HSE06 hybrid DFT run on Zn2Be2MgS5 [#160] finished: energy of formation = -1.1 eV/atom
r2SCAN meta-GGA run on Rh2PbLi2O6 [#12] finished: energy of formation = -1.3 eV/atom
WC run on Cu2AgPSe4 [#121] finished: energy of formation = -0.1 eV/atom
r2SCAN meta-GGA run on TiCrPt6 [P63/mmc] finished: energy of formation = -0.6 eV/atom
r2SCAN+U run on Fe4O5 [Cmcm] finished: energy of formation = -1.5 eV/atom
r2SCAN meta-GGA run on Ti4N [#10] finished: energy of formation = -0.8 eV/atom
HSE06 hybrid DFT run on α-ZrSi [Pnma] finished: energy of formation = -1.0 eV/atom; vs observed: formation enthalpy = -37 kcal/mol, or -0.802 eV/atom (FeB type, 298 K)
SCAN+rVV10 run on Mn6Ge2P [#189], FM ordering (remark: doubtful: it relaxed to a cell whose proportions differ from the given one's by over 8%) finished: energy of formation = -0.3 eV/atom